Computed values

elpasolite caesium silver bismuth chloride
functional: r2SCAN+rVV10
energy separation to the next conduction band at the CBM: 2.00 eV
minimum VB1–VB2 splitting over states near the VBM: 0.66 eV
effective hole mass mh* along the direction of smallest mass: 0.46 m0
hole effective mass in the heaviest direction: 0.46 m0
splitting between the spin-up and spin-down valence band maxima: 0.00 eV
vertical energy spacing from the valence band edge to the next band below: 0.76 eV

pseudowollastonite-type strontium metagermanate (#15)
functional: r2SCAN
energy separation to the next conduction band at the CBM: 1.53 eV
minimum VB1–VB2 splitting over states near the VBM: 0.00 eV
effective hole mass mh* along the direction of smallest mass: 2.64 m0
hole effective mass in the heaviest direction: 6.84 m0
splitting between the spin-up and spin-down valence band maxima: 0.00 eV
vertical energy spacing from the valence band edge to the next band below: 0.09 eV